First-principles data

RhY3C4 [#71] / DFT (r2SCAN) / bulk modulus 155 GPa
Y2Pd4GaSn3 [P-4m2] / DFT (r2SCAN) / bulk modulus 110 GPa
SnK2F8 [#12] / hybrid DFT (HSE06) / computed band gap 6.15 eV
VTiS2Se2 [#164] / r2SCAN+rVV10 / volume 19.8 Å³ per atom